Computed values

r²SCAN+D4 run on As8S3 (R-3m) finished: volume of the unit cell (hexagonal axes) = 731.9 Å³, number of atoms in the cell = 33
r²SCAN+rVV10 run on K2TlSbO3 (R3) finished: volume of the unit cell (hexagonal axes, 21 atoms) = 450.7 Å³, volume per atom = 21.46 Å³
GGA-PBEsol run on Ca6HfSe2S6 (Fm-3m) finished: volume of the unit cell (60 atoms) = 1452 Å³, volume per atom = 24.20 Å³
r²SCAN run on Ti3VIr2 (P-3m1) finished: volume of the unit cell (Z = 1) = 88.50 Å³
LDA run on CaRhN (P42/mmc) finished: volume of the unit cell = 90.01 Å³, number of formula units Z = 2
r²SCAN run on V4MoSi3C8 (P3m1) finished: volume of the unit cell = 179.3 Å³, number of formula units Z = 1, volume per atom = 11.21 Å³
r²SCAN+rVV10 run on Ag2MgSn2Cl8 (Pnn2) finished: volume of the unit cell = 681.2 Å³, number of atoms in the cell = 26
SevenNet-0 (machine-learned potential) run on lithium tetrafluoroantimonate (R-3m) finished: volume of the unit cell (hexagonal axes, Z = 3) = 238.1 Å³
r²SCAN run on Hf3MoC4 (Pm-3m) finished: volume of the unit cell = 94.65 Å³, number of atoms in the cell = 8, volume per atom = 11.83 Å³
PET-MAD-S 1.6 (machine-learned potential) run on SnTiS2Te2 (Imm2) finished: volume of the unit cell = 640.0 Å³, number of formula units Z = 4
r²SCAN run on Sr3Al2O6 (I4/mmm) finished: volume of the unit cell (22 atoms) = 283.6 Å³
GGA-PBEsol run on LaYAgZn (F-43m) finished: volume of the unit cell (16 atoms) = 389.5 Å³
r²SCAN run on Na4MnSn3S8 (R-3m) finished: volume of the unit cell (hexagonal axes, Z = 3) = 1010 Å³
r²SCAN+rVV10 run on Ni2PdSe4 (Cmmm) finished: volume of the unit cell = 247.3 Å³, number of formula units Z = 2
PBE+D3(BJ) run on Pt4S3Se3Te2 (Pm) finished: volume of the unit cell = 242.2 Å³, number of formula units Z = 1
r²SCAN run on Rh2CoSb (I4/mmm) finished: volume of the unit cell = 116.5 Å³, number of atoms in the cell = 8
PET-OMat-S (machine-learned potential) run on YTh3P8 (Pm) finished: volume of the unit cell = 253.6 Å³, number of formula units Z = 1
r²SCAN+D3(BJ) run on NbVBr6 (P-31m) finished: volume of the unit cell = 229.3 Å³, number of formula units Z = 1
r²SCAN run on Li4FeCoN2 (P-3m1) finished: volume of the unit cell (8 atoms) = 87.20 Å³
GGA-PBEsol run on B2 MgPd finished: volume of the unit cell = 31.01 Å³, number of atoms in the cell = 2
r²SCAN run on BaTa4O11 (R32) finished: volume of the unit cell (hexagonal axes, 96 atoms) = 1264 Å³
PBEsol+D3(BJ) run on Al5InNP3As2 (Pm) finished: volume of the unit cell = 237.4 Å³, number of atoms in the cell = 12, volume per atom = 19.78 Å³
GGA-PBEsol run on ZrNi2In5 (I4/mmm) finished: volume of the unit cell (Z = 2) = 293.4 Å³
r²SCAN+D3(BJ) run on C14H10N4O4 (P-1) finished: volume of the unit cell = 323.9 Å³, number of formula units Z = 1
SevenNet-l3i5 (machine-learned potential) run on omega-zirconium finished: volume of the unit cell = 68.77 Å³, number of atoms in the cell = 3, volume per atom = 22.92 Å³
GGA-PBE run on Hf3SiO8 (C2/m) finished: volume of the unit cell = 274.4 Å³, number of atoms in the cell = 24, volume per atom = 11.43 Å³
GGA-PBEsol run on Au2Ag3 (R-3m) finished: volume of the unit cell (hexagonal axes) = 251.3 Å³, number of atoms in the cell = 15
r²SCAN+U run on DyCuO3 (Pnma) finished: volume of the unit cell = 214.6 Å³, number of atoms in the cell = 20
HSE run on NaCu3Sn2O6 (C2/m) finished: volume of the unit cell (Z = 2) = 318.2 Å³
r²SCAN run on CaNi2In2 (I4/mmm) finished: volume of the unit cell (10 atoms) = 196.5 Å³
LDA run on PtIn4 (Pm-3m) finished: volume of the unit cell (5 atoms) = 135.1 Å³
r²SCAN+rVV10 run on PtPdCoNi3 (R3m) finished: volume of the unit cell (hexagonal axes) = 217.5 Å³, number of atoms in the cell = 18